[BEEF-vdW] MgTaN2 (R-3m, no. 166): average DOS within approximately ±0.2 eV of the Fermi level = 0.269 states/eV per atom, average v_F = 6.503 10⁵ m/s
[HSE06] TaW6Al (R-3m, no. 166): average DOS within approximately ±0.2 eV of the Fermi level = 0.460 states/eV per atom, polycrystalline shear modulus in the Voigt-Reuss-Hill approximation = 121.0 GPa, VRH-averaged elastic modulus E = 317.8 GPa, C11 = 473.9 GPa, C12 = 212.2 GPa, C13 = 171.5 GPa
[r²SCAN-L] ZnGa3 (Cmmm, no. 65): average DOS within approximately ±0.2 eV of the Fermi level = 0.325 states/eV per atom, average v_F = 12.73 10⁵ m/s
[HSEsol] YScGa (P4/nmm, no. 129): average DOS within approximately ±0.2 eV of the Fermi level = 0.732 states/eV per atom, polycrystalline shear modulus in the Voigt-Reuss-Hill approximation = 42.19 GPa, VRH-averaged elastic modulus E = 105.3 GPa, C11 = 98.63 GPa, C12 = 65.06 GPa, C13 = 37.69 GPa
[HSE06] W4Mn3 (R-3m, no. 166), using the W4Mo3 cell parameters: average DOS within approximately ±0.2 eV of the Fermi level = 0.436 states/eV per atom, degree of spin polarisation around E_F = -11.12 %, maximum spin magnetic moment on a single atom = 4.126 μB
[PBEsol] Hf2GeN (P6_3/mmc, no. 194): average DOS within approximately ±0.2 eV of the Fermi level = 0.344 states/eV per atom
[TM] HfRh (P4/mmm, no. 123): average DOS within approximately ±0.2 eV of the Fermi level = 0.963 states/eV per atom, average v_F = 5.083 10⁵ m/s
[AM05] CMo2 (P-3m1): average DOS within approximately ±0.2 eV of the Fermi level = 0.467 states/eV per atom, average v_F = 6.439 10⁵ m/s
[HSE06] FeCo2Ni (P4mm, no. 99), (110) slab, thickness t = 3.5 Å: average DOS within approximately ±0.2 eV of the Fermi level = 0.225 states/eV per atom, degree of spin polarisation around E_F = 1.69 %, maximum spin magnetic moment on a single atom = 3.307 μB
[HSE06] RhPdAs (F-43m, no. 216), using the RhNiAs cell parameters: average DOS within approximately ±0.2 eV of the Fermi level = 0.334 states/eV per atom, average v_F = 6.492 10⁵ m/s
[HSE06] CaIrCu (Imma, no. 74): average DOS within approximately ±0.2 eV of the Fermi level = 0.592 states/eV per atom
[PBEsol] SrCu2Al3 (P6/mmm): average DOS within approximately ±0.2 eV of the Fermi level = 0.313 states/eV per atom, polycrystalline shear modulus in the Voigt-Reuss-Hill approximation = 59.12 GPa, VRH-averaged elastic modulus E = 143.4 GPa, C11 = 147.2 GPa, C12 = 45.02 GPa, C13 = 46.46 GPa
[OFR2] TlInSe (C2/m, no. 12): average DOS within approximately ±0.2 eV of the Fermi level = 0.168 states/eV per atom
[LDA (VWN)] PbNbO3 (Pm-3m): average DOS within approximately ±0.2 eV of the Fermi level = 0.399 states/eV per atom
[HISS] La2AgCu (P4/mmm, no. 123), (110) slab, thickness t = 5.2 Å: average DOS within approximately ±0.2 eV of the Fermi level = 1.052 states/eV per atom
[vdW-DF2] Ca3AuIn3Ge2 (P-62m): average DOS within approximately ±0.2 eV of the Fermi level = 0.223 states/eV per atom